Calculated properties

Task: estimate the r2SCAN meta-GGA result for the Cd31GeSe24S8(010) surface in Cm, monoclinic.
Answer: surface energy per unit area 0.32 J/m^2

Q: What does r2SCAN+rVV10 give for the InCd6Tl2Li3Te4Se8(101) surface in P2, monoclinic?
A: The surface energy per unit area is 0.44 J/m^2.

Q: What does r2SCAN meta-GGA give for the BeMo2B(015) surface in Amm2, orthorhombic?
A: The surface energy per unit area is 3.58 J/m^2.

Q: What does SG4 give for the Sn2Hf6Ge(10-10) surface in P-62m, hexagonal (19.6 Å film) (remark: doubtful: it includes the strain energy of another functional's geometry)?
A: The surface energy per unit area is 2.07 J/m^2.

Q: What does r2SCAN meta-GGA give for the Rh3La(0001) surface in R-3m, rhombohedral (terminated by half a layer of Rh, with La beneath)?
A: The surface energy per unit area is 1.48 J/m^2.

Task: estimate the r2SCAN meta-GGA result for the antiperovskite ZnFe3C(100) surface.
Answer: surface energy per unit area 1.81 J/m^2

Q: What does r2SCAN+rVV10 give for the MgLi5SbTe2(031) surface in Imm2, orthorhombic?
A: The surface energy per unit area is 0.40 J/m^2.

Task: estimate the HSE06 hybrid DFT result for the In2RhLa(001) surface in Cmcm, orthorhombic (7.9 Å film) (remark: doubtful: it includes the strain energy of another functional's geometry).
Answer: surface energy per unit area 1.21 J/m^2

Q: What does r2SCAN meta-GGA give for the PbGeO3(3-1-21) surface in R-3, rhombohedral?
A: The surface energy per unit area is 0.45 J/m^2.

Q: What does r2SCAN meta-GGA give for the (110) surface of AgAlGe2O6 in C2/c (ending in O over Ag)?
A: The surface energy per unit area is 1.07 J/m^2.

Q: What does HSE06 hybrid DFT give for the Zn4VTi(101) surface in P4/mmm, tetragonal (10.6 Å film) (remark: doubtful: it includes the strain energy of another functional's geometry)?
A: The surface energy per unit area is 1.80 J/m^2.

Q: What does r2SCAN meta-GGA give for the Nb2SrO6(101) surface in Pnma, orthorhombic?
A: The surface energy per unit area is 0.95 J/m^2.